{"formula": "H (interstitial) at the boundary between the GaP layer and the underlying Si(001)", "case": "areal density 1.69 × 10¹⁴ cm⁻²", "xc": "HSE06", "energy of an interstitial in Si away from the interface, relative to the main interface site [eV]": 0.07, "energy change on moving from the main interface site to an interstitial site in the interface [eV]": 0.00, "E_rel of an interstitial in the GaP interior vs. the main interface site [eV]": 0.34}
{"formula": "substitutional B impurity (Ge or Si site) at the Ge-on-Si(110) interface", "case": "areal density 1.59 × 10¹⁴ cm⁻²", "xc": "r²SCAN", "energy on the substitutional site in the interior of Si relative to the main interface site [eV]": 0.40, "substitutional impurity energy in the fifth atomic plane of silicon, referenced to the principal interfacial site [eV]": 0.37, "energy at the substitutional site in the third Si atomic layer relative to the main interface site [eV]": 0.28, "solute energy relative to the main interface site (Si site, second atomic layer on the Si side) [eV]": 0.17, "E(Si site, 1st atomic layer of Si) − E(main interface site) [eV]": 0.08, "E(Ge site, 1st atomic layer of Ge) − E(main interface site) [eV]": 0.06}
{"formula": "substitutional Ga on the Si site at the type-A NiSi₂/Si(111) interface", "case": "areal density 1.95 × 10¹⁴ cm⁻²", "xc": "HSE06", "remark": "an idealized interface; the same calculation in r2SCAN failed its lab check", "energy on the substitutional site in the interior of Si relative to the main interface site [eV]": 0.92, "energy at the substitutional site in the third Si atomic layer relative to the main interface site [eV]": 0.80, "relative energy E_rel at the silicon site in the 1st atomic plane of NiSi₂ (main interface site taken as zero) [eV]": 0.09, "ΔE vs. main interface site (Si site, 3rd atomic layer of NiSi₂) [eV]": 0.00, "ΔE (substituting for Si in bulk NiSi₂, relative to the main interface site) [eV]": -0.50}
{"formula": "interstitial H at the SiO₂/Si(001) interface, model with a dimer", "case": "areal density 1.69 × 10¹⁴ cm⁻²", "xc": "HSE06", "remark": "energies inside the oxide are probably several eV too high; an idealized interface; this method failed its lab check", "energy of an interstitial in Si away from the interface, relative to the main interface site [eV]": 0.84, "energy change on moving from the main interface site to an interstitial site in the interface [eV]": 0.00, "relative total energy with the impurity replacing an interfacial O atom, main interface site as zero [eV]": -0.07, "E_rel of an interstitial in the SiO₂ interior vs. the main interface site [eV]": 1.35}
{"formula": "Pd in place of Ni at the interface of NiSi(001) on Si(001)", "case": "1.12×10¹⁴ per cm²", "xc": "HSE06", "remark": "the contact is strongly strained; an idealized interface; the same calculation in r2SCAN failed its lab check", "total energy with the impurity replacing Ni in the fourth atomic layer of NiSi minus that with it at the main interface site [eV]": 0.00, "ΔE (substituting for Ni in bulk NiSi, relative to the main interface site) [eV]": 0.37}
{"formula": "O_i at the Ge/Si(001) heterointerface", "case": "areal density 1.69 × 10¹⁴ cm⁻²", "xc": "HSE06", "remark": "a nearly equal site gives another shift", "energy of an interstitial in Si away from the interface, relative to the main interface site [eV]": 0.06, "energy change on moving from the main interface site to an interstitial site in the interface [eV]": 0.00, "energy of an interstitial in Ge away from the interface, relative to the main interface site [eV]": 1.68}